| Formula | Space group | Case | Theory | Remark | Result |
|---|---|---|---|---|---|
| MnCo4Al5 intermetallic | P4/mmm | - | r2SCAN | - | vibrational contribution to the free energy at 50 K 51 meV atom⁻¹; vibrational contribution to the free energy at 100 K 50 meV atom⁻¹; vibrational contribution to the free energy at 200 K 41 meV atom⁻¹; vibrational contribution to the free energy at 298 K 24 meV atom⁻¹; vibrational contribution to the free energy at 600 K -70 meV atom⁻¹; vibrational contribution to the free energy at 1000 K -252 meV atom⁻¹ |
| RbScHBP2O9 | P-1 | - | r2SCAN | - | frequency of the strongest IR mode 970 1/cm; IIR of the strongest band 1711 km/mol; total infrared absorption intensity 12854 km/mol; highest infrared-active longitudinal optical mode frequency 3712 1/cm |
| orthorhombic arsenic anhydride | - | - | r2SCAN+rVV10 | - | magnetic moment per atom 0.00 Bohr magnetons per atom |
| Pt6Cu5As | Immm | (001) surface, 11.8 Å film | r2SCAN | - | WF 5.12 eV |
| magnesium zirconium silicide MgZr2Si | P4/mmm | - | HSE06 | - | ΔEf -0.29 eV atom⁻¹ |
| manganese hafnium oxide MnHfO4 | P2/c | - | r2SCAN+U | - | TN 61 K; magnetic ordering temperature in the mean-field approximation 97 K; Weiss temperature -82 K; magnon bandwidth 18 meV; fastest spin-wave speed 6.2 km/s; lowest magnon velocity 4.1 km/s |
| TiMoAs | P-62m | - | r2SCAN | - | CIELAB lightness L* 81; color coordinate a* 1; b* 1; C* (CIELAB color) 2 |
| lithium samarium germanide Li4Sm3Ge4 | Immm | - | r2SCAN | - | largest phonon frequency in the Brillouin zone 467 1/cm; DOS-weighted average phonon frequency ωav 215 1/cm; Debye temperature ΘD based on the mean phonon frequency ⟨ω⟩ 413 K; widest gap in the phonon density of states 69 1/cm; zero-point vibrational energy (ZPVE) 40.0 meV atom⁻¹; constant-volume specific heat (Cv, 298 K) 0.318 J g⁻¹ K⁻¹ |
| YMnTeO6 | C2/c | at 300 K | r2SCAN+U | - | lattice thermal conductivity κL of an individual 100 nm crystallite along the a axis 5.9 W/(m·K); lattice thermal conductivity along the b axis within a single 100 nm grain 5.7 W/(m·K); lattice contribution to the thermal conductivity along c within one grain of size 100 nm 4.6 W/(m·K) |
| Au8GaAl2 | C2/m | - | r2SCAN | - | CIELAB lightness L* 85; color coordinate a* 0.00; b* 1; C* (CIELAB color) 1 |
| SrSc2S4 | Pnma | - | r2SCAN | - | hull distance 0.0 meV atom⁻¹; cohesive energy (E_coh) 5.41 eV atom⁻¹; mass per unit volume 3.34 g/cc |
| Ni2In3 | P-3m1 | +1.6% uniaxial strain along [11-20] | MACE-MPA-0 (machine-learned potential) | - | lowest ω_opt(Γ) (< 0 if imaginary) 91.37 1/cm |
| RbRh(SO4)2 | C2/m | - | r2SCAN | - | electron DOS effective mass 7.5 m₀; effective density of states in the conduction band at 300 K 5.1e+20 cm^-3; energy separation to the next conduction band 0.41 eV; hole effective mass 3.5 m₀; hole density-of-states effective mass 10 m₀; valence band effective density of states Nv at 300 K 8.2e+20 cm^-3 |
| molybdenum selenide Mo9Se11 | P63/m | single aluminum impurity atom | r2SCAN | it replaces Mo; with a chemical potential of 0.0 eV for the replaced atom | heat of solution with respect to the pure elemental solute 0.16 eV |
| SrNi(CN)4·5H2O | C2/m | - | r2SCAN+rVV10 | - | number of 3d electrons per nickel atom in filled states 8.6; centre of gravity of the occupied Ni 3d states with respect to the top of the valence band -1.76 eV; number of 2p electrons per carbon atom in filled states 2.5; centre of gravity of the occupied C 2p states with respect to the top of the valence band -3.98 eV; number of 2p electrons per oxygen atom in filled states 5.0; centre of gravity of the occupied O 2p states with respect to the top of the valence band -4.65 eV |
| RbSrSbCl6 | P312 | - | HSE06 | - | calculated electronic band gap 4.37 eV |